formula; symmetry; theory; remark; result
orthorhombic ZnSb (001) covered by orthorhombic Bi2O2S (110); -; r²SCAN+rVV10; -; "ideal work of separation 0.468 J/m^2; minimum atom–atom distance between film and substrate 1.97 angstrom; interfacial dipole shift -1.37 eV"
IrO2F; #9; DFT (r2SCAN); -; "λ at the reflectance dip 460 nm; reflectivity at the bottom of the spectral dip 25 %"
NdScTe3; Pnma; r²SCAN+rVV10; -; "density 6.27 g/cm³; energy relative to the most stable decomposition products 162 meV/atom"
orthorhombic Ag3Sn (001)/orthorhombic Sc2S3 (001) Schottky contact; -; r²SCAN+rVV10 with HSE06 band edges; this method failed a lab check: a barrier's change between two metals on one substrate; "electron injection barrier 0.28 eV; hole injection barrier 1.66 eV"
Y2ScCu; #99; DFT (r2SCAN); -; formation energy per atom -0.06 eV/atom
AgNiAlF6; #163; hybrid DFT (HSE06); -; size of the largest magnetic moment inside any nickel atomic sphere 1.76 μ_B
Mg6PdCd2; #189; DFT (r2SCAN); -; "ħω_p (intraband, unscreened) 6.01 eV; lowest of the three principal unscreened plasma energies 5.66 eV; ħω of the lowest plasmon 9.75 eV; plasmonic quality factor −ε1/ε2 at 633 nm 1.1; αs (opaque sample) 19 %; visible transmittance T_vis at a film thickness of 10 nm 18 %"
Ba3NiC4; #12; DFT (r2SCAN); -; "elastic constant C11 122 GPa; elastic constant C12 17.7 GPa; elastic constant C13 43.7 GPa; elastic constant C22 73.0 GPa; elastic constant C23 25.0 GPa; elastic constant C33 67.5 GPa"